Simulation summary

ordered In$_{0.8}$Al$_{0.2}$As (R3m) | optB88-vdW | volume of the conventional unit cell (hexagonal axes) 859.5 Å³ | number of atoms in the cell 30
BaCaF$_2$ (R-3m) | GGA-PBEsol | conventional cell volume (hexagonal axes) 306.5 Å³ | number of formula units Z 3
alpha-BeH2 (Ibam) | r²SCAN | cell volume 281.2 Å³ | number of atoms in the cell 36
GaSi$_3$C$_3$N (Pm) | r²SCAN | volume of the unit cell (8 atoms) 84.16 Å³
TaWTiC$_3$ (R3) | r2SCAN+SOC | volume of the unit cell (hexagonal axes) 195.6 Å³ | number of formula units Z 3 | volume per atom 10.87 Å³
LaAs$_2$ (P2$_1$/c) | HSE | unit-cell volume (Z = 4) 301.3 Å³
Ta$_2$Ni$_2$AlIn (P-4m2) | HISS | unit cell volume 98.09 Å³ | number of formula units Z 1
PdBe$_3$ (I4/mmm) | r²SCAN | cell volume V (8 atoms) 78.64 Å³
Ag$_2$PbSnS$_4$ (C2/m) | GGA-PBEsol | unit cell volume (Z = 2) 322.8 Å³
CrTaF$_6$ (Fm-3m) | r2SCAN+rVV10 | volume of the unit cell (32 atoms) 555.3 Å³
Co$_2$Pd (P-3m1) | GGA-PBEsol | volume of the conventional unit cell 36.00 Å³ | number of atoms in the cell 3
RbVF$_3$ (R-3m) | r2SCAN+rVV10 | conventional cell volume (hexagonal axes, 45 atoms) 679.0 Å³ | volume per atom 15.09 Å³